Simulation summary

Within r2SCAN meta-GGA, Ag1 Ba2 Ni2 (#71) is found to have a volume of 25 Å³/atom.

Li1 N1 Zn1 (#216) was studied in r2SCAN meta-GGA, where its mean longitudinal polar phonon equals 71 meV.

Co1 F5 Fr1 O1 Ti1 (#74) was studied in r2SCAN+U, where its net moment equals 0.0 μB/atom.

Within r2SCANh, Ge1 O6 Ti1 W1 (#9) is found to have an energy of formation of -2.4 eV/atom.

Ta5Co (C2/m) was studied in r2SCAN meta-GGA, where its plasma frequency equals 4.04 eV, its rms Fermi velocity equals 3.96 ×10⁵ m/s, its resistivity times mean free path equals 13.1 ×10⁻¹⁶ Ω m², its lowest plasma frequency equals 2.99 eV, its highest plasma frequency equals 4.97 eV and its resistivity times mean free path along best axis equals 8.74 ×10⁻¹⁶ Ω m².

C1 N3 Nb4 (#6) was studied in HSE06 hybrid DFT, where its energy of formation equals -0.8 eV/atom.

Al5 Fe2 V1 (#139) was studied in r2SCAN meta-GGA, where its shear modulus equals 84.9 GPa, its Young's modulus equals 210 GPa, its Poisson ratio equals 0.24, its density equals 4.54 g/cm³, its hydrostatic bulk modulus equals 133 GPa and its universal anisotropy index equals 0.92.

Mn1 Na1 O2 (#122) was studied in r2SCAN+U, where its net moment equals 0.0 μB/atom.

Within HSE06 hybrid DFT, Rb4NaGeO3(NH)(NH2) (P-1) is found to have a calculated least direct gap of 3.33 eV.

Within r2SCAN meta-GGA, the tin-copper pair (SnZn–CuZn) in O1 Zn1 is found to have a lowest energy found relative to the nearest pair (charge +1, 4.56 Å apart) of 0.40 eV.

Within r2SCAN meta-GGA, Ni2 Zn9 Zr3 (#71) is found to have a mean Bader basin volume (Zr) of 15.2 Å³, a mean Bader basin volume (Ni) of 14.1 Å³ and a mean Bader basin volume (Zn) of 15.4 Å³.

Within r2SCAN+rVV10, Bi (0001) in contact with MoB2 (01−12) is found to have a work of separation of 1.44 J/m², a work of adhesion (at most twice the metal's surface energy) of 0.62 J/m², a contact angle of 0 degrees and a spacing of 2.00 Å.

A sodium-for-lanthanum substitution (NaLa) in double perovskite MgLa2GeO6 (1 in 8) was studied in r2SCAN meta-GGA, where its net spin moment of the cell equals 1.999 μB and its largest spin moment on one atom equals 0.127 μB.

Cu1 Mg2 Pd1 (#123) was studied in r2SCAN meta-GGA, where its wavelength (dip in reflectance) equals 530 nm and its reflectance (dip in reflectance) equals 63 %.

Within r2SCAN+U shifted to the HSE06 gap, Ba6Co5O15 (P1) is found to have a calculated onset above band gap of 0.20 eV, an onset of direct absorption at 10 per μm of 2.83 eV, a direct absorption at 589 nm of 0.00 per μm and an efficiency of an ideal solar cell 0.5 μm thick by direct absorption of 8.6 %.

Within r2SCAN+rVV10, As1 La6 Sb2 Se3 (#12) is found to have a quadrupole coupling size (As) of 9.78 MHz and a highest NQR line (As) of 4.94 MHz.

C18H10Cl2P2O4 (#14) was studied in HSE06+D3(BJ), where its calculated band gap equals 0.0 eV.

Within r2SCAN meta-GGA, Au3 La3 Mg2 Sn1 (#38) is found to have a mean Bader basin volume (La) of 23.7 Å³, a mean Bader basin volume (Mg) of 8.3 Å³, a mean Bader basin volume (Au) of 36.5 Å³ and a mean Bader basin volume (Sn) of 30.8 Å³.

Within DFT-LDA, Co1 Pt4 (#139) is found to have an energy of formation of 0.0 eV/atom.

Fe3 Ni6 Zn1 (#11) was studied in r2SCAN meta-GGA, where its plasma frequency equals 5.27 eV, its rms Fermi velocity equals 4.43 ×10⁵ m/s, its resistivity times mean free path equals 11.5 ×10⁻¹⁶ Ω m², its lowest plasma frequency equals 5.06 eV, its highest plasma frequency equals 5.41 eV and its resistivity times mean free path along best axis equals 9.05 ×10⁻¹⁶ Ω m².

Within AMSET without the carriers' screening of phonons (r2SCAN's bands fitted to HSE06's, with spin-orbit coupling), B4 Mg1 (#62) is found to have a mobility of electrons at 600 K by AMSET of 27 cm²/(V s), a peak power factor with electrons at 600 K by AMSET of 29.7 μW/(cm K²), a Seebeck coefficient with 10¹⁹ electrons per cm³ at 600 K by AMSET of -447 μV/K, a peak figure of merit with electrons at 600 K for an assumed lattice of 0.97, a mobility of electrons at 600 K by AMSET along the second-best axis of 24 cm²/(V s) and a rate at which polar phonons scatter electrons in the pure crystal at 600 K of 125.1 per ps.

Within r2SCAN meta-GGA, MgVRh (I4/mmm) is found to have an absorption of a small sphere in water (400 to 700 nm) of 11 μm²/μm³ and an absorption of a small sphere in water (700 to 1350 nm) of 2.9 μm²/μm³.

Within r2SCAN meta-GGA, Mo1 Pd1 Rh1 (#107) is found to have an electrons per atom (filled shells, Mo 4d) of 5.1, a band centre from the Fermi level (filled shells, Mo 4d) of -2.90 eV, an electrons per atom (filled shells, Rh 4d) of 8.2, a band centre from the Fermi level (filled shells, Rh 4d) of -2.87 eV, an electrons per atom (filled shells, Pd 4d) of 9.2 and a band centre from the Fermi level (filled shells, Pd 4d) of -3.47 eV.

Al3 Pt4 Y1 (#166) was studied in r2SCAN meta-GGA, where its nearest neighbours (Pt–Al) equals 2.48 Å and its nearest neighbours (Y–Pt) equals 3.05 Å.